{"compound": "orthorhombic Y₃ZnN", "space_group": "Cmcm, no. 63", "method": "DFT-r2SCAN", "unit cell volume (Z = 4) [Å³]": 428.8, "volume per atom [Å³]": 21.44}
{"compound": "monoclinic BiCuNi₂O₆", "space_group": "Pc, no. 7", "method": "r2SCAN+U+rVV10", "unit cell volume [Å³]": 205.6, "number of formula units Z": 2, "volume per atom [Å³]": 10.28}
{"compound": "monoclinic SrGaTaO₅", "space_group": "C2/c, no. 15", "method": "r2SCANh", "unit cell volume (32 atoms) [Å³]": 434.2}
{"compound": "tetragonal ZrAg₂Au", "space_group": "I4/mmm, no. 139", "method": "DFT-r2SCAN", "unit cell volume (8 atoms) [Å³]": 145.8}
{"compound": "MnCN2", "space_group": "I-42d", "method": "DFT-r2SCAN", "unit cell volume [Å³]": 440.3, "number of formula units Z": 8}
{"compound": "orthorhombic zirconium orthogermanate", "space_group": "Pmn2₁, no. 31", "method": "rigid-ion Morse (force field)", "unit cell volume [Å³]": 133.0, "number of atoms in the cell": 12}
{"compound": "rhombohedral Cd₄HgS₃Te₂", "space_group": "R3m, no. 160", "method": "PET-OMat-S (machine-learned potential)", "unit cell volume (hexagonal axes) [Å³]": 904.9, "number of formula units Z": 3, "volume per atom [Å³]": 30.16}
{"compound": "hexagonal FeBC", "space_group": "P6̄m2, no. 187", "method": "MACE-MPA-0 (machine-learned potential)", "unit cell volume [Å³]": 24.24, "number of formula units Z": 1}
{"compound": "cubic Lu₂AuZn", "space_group": "Fm3̄m, no. 225", "method": "DFT-r2SCAN", "unit cell volume (16 atoms) [Å³]": 338.4}
{"compound": "rhombohedral ScGaO₃", "space_group": "R3̄, no. 148", "method": "DFT-r2SCAN", "unit cell volume (hexagonal axes) [Å³]": 319.2, "number of formula units Z": 6, "volume per atom [Å³]": 10.64}
{"compound": "hexagonal Hf₆AlGaP", "space_group": "P6̄, no. 174", "method": "DFT-PBEsol", "unit cell volume [Å³]": 169.9, "number of atoms in the cell": 9}
{"compound": "rhombohedral Ga₂S₂Te", "space_group": "R3̄m, no. 166", "method": "rev-vdW-DF2", "unit cell volume (hexagonal axes) [Å³]": 325.8, "number of formula units Z": 3}